compound, symmetry, method, result
MgSrSF₂, "P4mm, tetragonal", r2SCAN meta-GGA, elastic constant C11 134 GPa; elastic constant C12 46.4 GPa; elastic constant C13 54.4 GPa; elastic constant C33 59.4 GPa; elastic constant C44 25.3 GPa; elastic constant C66 58.4 GPa
Zr₂Ge, "I4/mmm, tetragonal", r2SCAN meta-GGA, elastic constant C11 172 GPa; elastic constant C12 123 GPa; elastic constant C13 65.8 GPa; elastic constant C33 265 GPa; elastic constant C44 73.0 GPa; elastic constant C66 91.3 GPa
Ca2NiCuSn4, Amm2, r2SCAN meta-GGA, elastic constant C44 11.5 GPa; elastic constant C55 36.9 GPa; elastic constant C66 31.9 GPa
C₁₂H₁₂CdN₄O₅S, "P1̄, triclinic", r²SCAN+rVV10, elastic constant C45 0.6 GPa; elastic constant C46 -1.7 GPa; elastic constant C56 -0.7 GPa
CdC2O2N2H6I2, P-1, r²SCAN+rVV10, elastic constant C45 -1.6 GPa; elastic constant C46 -0.7 GPa; elastic constant C56 3.2 GPa
Fe3NiSb4, P2/m, r2SCAN meta-GGA, elastic constant C46 3.7 GPa
Fe₂Na₃SbO₆, "C2/m, monoclinic", r²SCAN+U, elastic constant C44 41.9 GPa; elastic constant C55 49.9 GPa; elastic constant C66 15.6 GPa; elastic constant C15 3.5 GPa; elastic constant C25 0.5 GPa; elastic constant C35 5.4 GPa
Ca2RhPdP2, Pmc21, r2SCAN meta-GGA, elastic constant C44 57.1 GPa; elastic constant C55 39.2 GPa; elastic constant C66 29.7 GPa
PtV₁₁, "Immm, orthorhombic", r2SCAN meta-GGA, elastic constant C11 291 GPa; elastic constant C12 139 GPa; elastic constant C13 198 GPa; elastic constant C22 330 GPa; elastic constant C23 151 GPa; elastic constant C33 277 GPa
Ta5Au, Cmmm, r2SCAN meta-GGA, elastic constant C44 52.9 GPa; elastic constant C55 73.0 GPa; elastic constant C66 83.7 GPa
Fe₄CrTa₅, "P4/mmm, tetragonal", r2SCAN meta-GGA, elastic constant C11 360 GPa; elastic constant C12 146 GPa; elastic constant C13 141 GPa; elastic constant C33 347 GPa; elastic constant C44 78.4 GPa; elastic constant C66 79.6 GPa
ordered Sr₃.₅Ca₀.₅PtO₆, "R32, rhombohedral", r2SCAN meta-GGA, elastic constant C11 172 GPa; elastic constant C12 72.5 GPa; elastic constant C13 66.8 GPa; elastic constant C33 229 GPa; elastic constant C44 64.0 GPa; elastic constant C14 7.1 GPa